Simulation summary

SG4 gives MoWSi₂C₄ (P3m1) a heat of formation of 0.2 eV atom⁻¹.

r2SCAN gives BaNiAgP (P4/nmm) a Ba-site V_zz of -11.1 ×10²¹ V/m², a barium electric field gradient (EFG) asymmetry parameter of 0.00, a size of the Ba NMR quadrupolar coupling C_Q of 63.3 MHz, a highest NQR transition frequency for Ba of 31.6 MHz, a Ni-site V_zz of 0.93 ×10²¹ V/m² and a nickel electric field gradient (EFG) asymmetry parameter of 0.00.

MACE-MPA-0 (machine-learned potential) gives Ba₂ScRuO₆ (Fm-3m) (remark: not the ground state; without LO-TO splitting) a highest-frequency Γ mode without LO–TO splitting of 718 cm^-1.

r2SCAN gives Y2ScGa6 (P6/mmm) a D(E_F) of 0.38 per eV per atom.

r2SCAN predicts that TiB on Si(001) has an interfacial energy γ of 1.33 J m⁻².

r2SCAN with HSE06 band edges predicts that P on Zr's site in HfZrO4 (Cmmm) has an ε(+1/−1) − E_v of 3.25 eV and an E_c − ε(+1/−1) of 2.04 eV.

r2SCAN gives Al₅P₂AsSb₂ (R3m) (ε_biax = -2% in the (0001) plane) a frequency of the lowest Γ-point optical mode (negative values denote imaginary frequencies) of 43.62 cm^-1.

r2SCAN+U shifted to the HSE06 gap gives SrMnO3 (C2/c) a direct absorption edge (α = 1 μm⁻¹) of 4.21 eV, a theoretical absorption onset energy minus bandgap of 0.23 eV, a direct absorption edge (α = 10 μm⁻¹) of 4.46 eV, an absorption coefficient at 589 nm from direct transitions of 0.00 per μm and a theoretical maximum power conversion efficiency of a 0.5 μm thick solar cell from direct absorption of 0.0 %.

r2SCAN gives Zr4Al (I4/m) a theoretical bandgap energy of 0.0 eV.

r2SCAN gives Er₂Ni₂Al (Immm) an ε_1 at 633 nm of -2.4 and a dielectric loss factor ε″ at 633 nm wavelength of 19.

BEEF-vdW predicts that La₂CuLiSi₂ (Amm2) has an average DOS within approximately ±0.4 eV of the Fermi level of 0.358 states/eV per atom.

r2SCAN predicts that La₅AuZn₂ (I4/mcm) has a plasma energy ħω_p of 1.49 eV, a v_F,rms of 1.49 ×10⁵ m/s, a product of resistivity and mean free path of 36.7 ×10⁻¹⁶ Ω m², a smallest principal plasma frequency of 1.35 eV, a largest principal plasma frequency of 1.56 eV and a ρλ along the most favorable axis of 33.7 ×10⁻¹⁶ Ω m².

r2SCAN predicts that FeNi₂Pt₈ (C2/m) has a ρ of 18.2 g cm⁻³.

r2SCAN predicts that AgZn₇Al₄ (P-3m1) has a bare conduction-electron plasma energy E_p of 7.80 eV, a lowest unscreened intraband plasma energy over electric-field directions of 6.29 eV, a lowest plasmon energy ħω_pl of 13.23 eV, a −ε′/ε″ (633 nm) of 1.9, a solar absorptance α_s (opaque) of 14 % and a luminous transmittance T_lum for a 10 nm thin film of 12 %.

r2SCAN gives Ca₃PtIn₅ (P-62m) an elastic constant C11 of 90.5 GPa, an elastic constant C12 of 28.2 GPa, an elastic constant C13 of 43.3 GPa, an elastic constant C33 of 59.7 GPa and an elastic constant C44 of 49.7 GPa.

HSE06 gives C₄H₇ClN₂Na₂O₄S (Imma) a theoretical bandgap energy of 3.9 eV.

HSE12 predicts that C₄H₁₆B₅NO₁₁ (P1) (remark: doubtful) has a reciprocal of the direction-averaged inverse hole effective mass of 7.095 m0.

HSE06+SOC predicts that electron transport in SnO (Cmce) has a Seebeck coefficient at room temperature and a carrier concentration of 1e+18 cm⁻³ of -478 μV K⁻¹, a Seebeck coefficient at room temperature and a carrier concentration of 1e+19 cm⁻³ of -283 μV K⁻¹, a Seebeck coefficient at room temperature and a carrier concentration of 1e+20 cm⁻³ of -112 μV K⁻¹ and a Seebeck coefficient at room temperature and a carrier concentration of 1e+21 cm⁻³ of -30 μV K⁻¹.

r2SCAN+rVV10 predicts that PtS₂ (R-3m) has an average vibrational frequency of the platinum atoms of 154 cm^-1 and an average vibrational frequency of the sulfur atoms of 302 cm^-1.

r2SCAN+rVV10, against HSE06's band edges gives In on Sn's site in Mg3HfSn4I18 (C2) (remark: relaxed again to a c axis 10% shorter than its try's) a distance of the deepest charge transition level from the closer band edge of 1.01 eV, a donor transition level below the conduction band minimum of 1.28 eV and an acceptor transition level relative to the valence band maximum of 1.01 eV.

r2SCAN predicts that Cu₂InGaS₄ (I-42m) has a B/G of 2.47, a longitudinal speed of sound of 5.18 km/s, a sound velocity v_T (shear mode) of 2.65 km/s, a mean sound speed of 2.97 km/s, a T_Debye of 327 K and a minimum lattice contribution to the thermal conductivity of 0.80 W/m-K.

r2SCAN predicts that CaYGa (Pnma) has an elastic constant C11 of 23.7 GPa, an elastic constant C12 of 31.5 GPa, an elastic constant C13 of 32.8 GPa, an elastic constant C22 of 88.8 GPa, an elastic constant C23 of 39.3 GPa and an elastic constant C33 of 81.2 GPa.

r2SCAN+SOC predicts that electron transport in ZnGa₄As₄S (R3m) has a (PF/τ)_max (300 K, abs(S) ≥ 100 μV/K) of 1.0 ×10¹⁰ W/(m K² s) and a (PF/τ)_max (600 K, abs(S) ≥ 100 μV/K) of 22 ×10¹⁰ W/(m K² s).

r2SCAN+SOC predicts that LiBaSb (P6₃/mmc) (remark: The undoped crystal's own electrons and holes change the coefficient by 10 μV/K or more up to 10¹⁸ per cm³ at 900 K, and the second set's often at heavier doping and lower temperature too. Those values hang on the gap, and on giving electrons and holes the same relaxation time. r2SCAN usually makes a gap too narrow. HSE06 gives these bands a gap of 1.04 eV) has an intrinsic a-axis conductivity normalised by the relaxation time τ at 600 K of 0.0013 ×10¹⁸ per Ω m s, an intrinsic a-axis conductivity normalised by the relaxation time τ at 900 K of 0.043 ×10¹⁸ per Ω m s, a conductivity-to-relaxation-time ratio (undoped, c direction, 600 K) of 0.00099 ×10¹⁸ per Ω m s and a conductivity-to-relaxation-time ratio (undoped, c direction, 900 K) of 0.032 ×10¹⁸ per Ω m s.